First-principles data

Q: What does r2SCAN give for Ho2Fe2Si2C [C2/m, monoclinic]?
A: The field gradient Vzz (Fe) is -2.78 ×10²¹ V/m², the field gradient's asymmetry (Fe) is 0.57, the field gradient Vzz (Si) is 3.75 ×10²¹ V/m², the field gradient's asymmetry (Si) is 0.71, the field gradient Vzz (C) is -2.85 ×10²¹ V/m² and the field gradient's asymmetry (C) is 0.46.

Q: What does r2SCAN+U give for calcium copper fluoride (Ca2CuF6) [Cmce, orthorhombic]?
A: The magnetisation is 0.10 T.

Q: What does HSE06 give for lithium silver lead fluoride (Li2AgPbF8) [Cmmm, orthorhombic]?
A: The computed least direct gap is 3.08 eV and the computed band gap with spin-orbit coupling is 3.03 eV.

Q: What does r2SCAN, for the best-conducting or the mean polarisation give for NaAl4W3Re4O27 [P21, monoclinic] (wavelength: 633, thickness: 10)?
A: The energy of the lowest plasmon for the best-conducting or the mean polarisation is 1.93 eV.

Q: What does r2SCAN give for Ti20Si12C [P2/m]?
A: The shear modulus is 110 GPa, the Young's modulus is 266 GPa, the Poisson ratio is 0.21, the density is 4.42 g/cm³, the hydrostatic bulk modulus is 153 GPa and the universal anisotropy index is 0.06.

Q: What does r2SCAN+rVV10 give for fcc Au(111) grown on antifluorite K2Te(111) (remark: this method failed a lab check: work of separation)?
A: The work of separation is 0.582 J/m².

Q: What does r2SCAN give for intermetallic TaVW2 [Fm-3m, cubic]?
A: The states at the Fermi level per eV per atom of its element (Ta 5d) is 0.56, the states at the Fermi level per eV per atom of its element (V 3d) is 0.82 and the states at the Fermi level per eV per atom of its element (W 5d) is 0.69.

Task: estimate the HSE06 result for BiTe3 [R-3m].
Answer: computed band gap 0.7 eV